r²SCAN gives LiPb5MnTa6S13 [R3m] a volume of the conventional unit cell (hexagonal axes) of 1623 Å³, a number of atoms in the cell of 78 and a volume per atom of 20.81 Å³. PET-MAD-S 1.6 (machine-learned potential) predicts that Y<sub>5</sub>PAs<sub>4</sub> [#71] has a unit-cell volume of 486.0 Å³ and a number of atoms in the cell of 20. PBEsol predicts that MoCSi [#107] has a unit cell volume (6 atoms) of 68.40 Å³. vdW-DF3-opt2 predicts that RbPb<sub>2</sub>I<sub>5</sub> [#140] has a volume of the unit cell (32 atoms) of 1222 Å³.